PBE run on Cu(111) at 400 °C and 100 Pa (remark: counted from water less hydrogen) finished: energy of O(ads) = 0.96 eV